compound, space group, method, result
Cs2HgF4, I4/mmm, SevenNet-0+D3(BJ) (machine-learned potential), volume of the unit cell 320.5 Å³; number of atoms in the cell 14; volume per atom 22.89 Å³
GaZn2CaSi, "I-4m2, no. 119", r²SCAN+SOC, unit-cell volume 181.9 Å³; number of formula units Z 2; volume per atom 18.19 Å³
TaBiSrBaO6, "R3, no. 146", HSE06, "unit cell volume (hexagonal axes, 30 atoms) 460.2 Å³"
B2Sb3N4P, "I-4m2, no. 119", r2SCAN, conventional cell volume (20 atoms) 274.7 Å³
WSSe, "P3m1, no. 156", rev-vdW-DF2, volume of the unit cell 230.9 Å³; number of atoms in the cell 12
PrCeH6, "P4/mmm, no. 123", r2SCAN, cell volume V (8 atoms) 79.84 Å³
La2Ru2Ga, C2/c, HSE06, volume of the conventional unit cell 438.9 Å³; number of atoms in the cell 20
BaAgCuAs2, P4/nmm, HSE12, conventional cell volume (Z = 2) 214.6 Å³
PbGaTa6, "Pm-3, no. 200", PET-OMat-S (machine-learned potential), unit cell volume (8 atoms) 147.9 Å³
WN, Pm-3m, MACE-MPA-0 (machine-learned potential), unit-cell volume 70.88 Å³; number of formula units Z 3
AgK2Br7, "I4/mmm, no. 139", r2SCAN, conventional cell volume 709.1 Å³; number of atoms in the cell 20
Sc2Cr2CSi2, C2/m, r2SCAN, volume of the conventional unit cell (Z = 2) 199.0 Å³; volume per atom 14.21 Å³
CuAlTi2, "P4/mmm, no. 123", PET-OMat-S (machine-learned potential), unit cell volume 61.06 Å³; number of atoms in the cell 4
RhSrRbF6, "P312, no. 149", PBEsol, unit cell volume 153.3 Å³; number of atoms in the cell 9
GePbCSn, Pmm2, optB88-vdW, volume of the unit cell 99.02 Å³; number of atoms in the cell 4
CaHg2Cd2S5, Imm2, HSE06, unit cell volume 534.6 Å³; number of atoms in the cell 20
NbTiSr2O6, "P4/mmm, no. 123", MACE-MPA-0 (machine-learned potential), cell volume (Z = 1) 129.7 Å³
B2TeF6, "P31, no. 144", r²SCAN+rVV10, unit-cell volume (27 atoms) 454.4 Å³
C16H10HgN4O2, "P-1, no. 2", r²SCAN+rVV10, volume of the conventional unit cell (33 atoms) 332.6 Å³; volume per atom 10.08 Å³
LiNbO3-type lithium metatantalate, -, MACE-MPA-0+D3(BJ) (machine-learned potential), "unit cell volume (hexagonal axes, 30 atoms) 317.2 Å³"
Sn4AgPd, "P4/mmm, no. 123", WC, cell volume 141.6 Å³; number of formula units Z 1; volume per atom 23.60 Å³
cubic nitrogen(IV) oxide, -, r²SCAN+D3(BJ), cell volume (Z = 12) 440.6 Å³
mercury(II) sulfate, "C2/c, no. 15", r²SCANh, volume of the unit cell (Z = 4) 317.5 Å³
UCe3Li3S8, "R-3m, no. 166", r2SCAN, "conventional cell volume (hexagonal axes, Z = 3) 1080 Å³; volume per atom 24.01 Å³"
ThY3Na3Te8, "R-3m, no. 166", r²SCAN+rVV10, unit-cell volume (hexagonal axes) 1497 Å³; number of formula units Z 3
ZnIrNiFe, "I-4m2, no. 119", r2SCAN, cell volume 101.1 Å³; number of atoms in the cell 8
Ga4CO4, "Cmc21, no. 36", PBEsol, volume of the conventional unit cell 490.8 Å³; number of atoms in the cell 36
scheelite-type lutetium vanadate, -, PET-OMat-S (machine-learned potential), unit cell volume 277.6 Å³; number of formula units Z 4
NbS2I2, "P-1, no. 2", r²SCAN+rVV10, volume of the conventional unit cell (10 atoms) 288.3 Å³
Ga4CdSb4S, "R3m, no. 160", r²SCAN+rVV10, unit-cell volume (hexagonal axes) 834.6 Å³; number of formula units Z 3
yttrium oxide iodide, "Imm2, no. 44", r²SCAN+rVV10, volume of the unit cell 1053 Å³; number of atoms in the cell 42; volume per atom 25.06 Å³
Nb2Se, "P4/nmm, no. 129", rVV10, conventional cell volume 119.0 Å³; number of formula units Z 2